Simulation summary

PBE with independent particles and HSE06's gap, where absorption reaches 1 per μm predicts that DyLuS3 (R3) (gap: HSE06, wavelength: 589, thickness: 500) (remark: by direct transitions alone, 0.45 eV above the indirect gap) has an E(α = 1 μm⁻¹) of 3.52 eV.
r2SCAN+rVV10 with independent particles and HSE06's gap, where absorption reaches 1 per μm predicts that RbCdSb (P6₃/mmc, hexagonal) has an E(α = 1 μm⁻¹) of 0.76 eV.
an independent-particle absorption spectrum (r2SCAN+D4, shifted to HSE06's gap) gives niobium oxydibromide (NbOBr₂) (C2, monoclinic) (remark: by direct transitions alone, 0.31 eV above the indirect gap) an E(α = 1 μm⁻¹) of 2.12 eV.
r2SCAN+rVV10 with independent particles and HSE06's gap, where absorption reaches 1 per μm predicts that KCuZrS₃ (Cmcm, orthorhombic) (remark: by direct transitions alone, 0.07 eV above the indirect gap) has an E(α = 1 μm⁻¹) of 1.53 eV.
r2SCAN with independent particles and HSE06's gap, where absorption reaches 1 per μm predicts that CsLiCd₃O₄ (Cm, monoclinic) (gap: HSE06, wavelength: 450, thickness: 500) has an E(α = 1 μm⁻¹) of 1.85 eV.
r2SCAN+rVV10 with independent particles and HSE06's gap, where absorption reaches 1 per μm predicts that S₃O₈ (P1, triclinic) (gap: HSE06, wavelength: 589, thickness: 500) (remark: by direct transitions alone, 0.17 eV above the indirect gap) has an E(α = 1 μm⁻¹) of 6.55 eV.
r2SCAN with independent particles and HSE06's gap, where absorption reaches 1 per μm predicts that Hg3Ge2O5 (C2) (remark: by direct transitions alone, 0.83 eV above the indirect gap) has an E(α = 1 μm⁻¹) of 2.27 eV.
r2SCAN with independent particles and HSE06's gap, where absorption reaches 1 per μm gives MgNiO₃ (R3̄, rhombohedral) (gap: HSE06, wavelength: 589, thickness: 500) (remark: by direct transitions alone, 0.07 eV above the indirect gap) an E(α = 1 μm⁻¹) of 3.19 eV.
r2SCAN+rVV10 with independent particles and HSE06's gap, where absorption reaches 1 per μm gives GeS (Cmc21) an E(α = 1 μm⁻¹) of 1.13 eV.
r2SCAN with independent particles and HSE06's gap, where absorption reaches 1 per μm gives Rb2KMoF6 (Fm-3m) (gap: HSE06, wavelength: 589, thickness: 500) (remark: by direct transitions alone, 3.35 eV above the indirect gap) an E(α = 1 μm⁻¹) of 7.11 eV.
r2SCAN+U with independent particles and r2SCAN+U's gap, where absorption reaches 1 per μm gives LiCaVO4 (I212121) (gap: own, wavelength: 589, thickness: 500) (remark: by direct transitions alone, 0.16 eV above the indirect gap) an E(α = 1 μm⁻¹) of 4.16 eV.
r2SCAN with independent particles and HSE06's gap, where absorption reaches 1 per μm predicts that SbOCl (P21/c) (remark: by direct transitions alone, 0.21 eV above the indirect gap) has an E(α = 1 μm⁻¹) of 4.43 eV.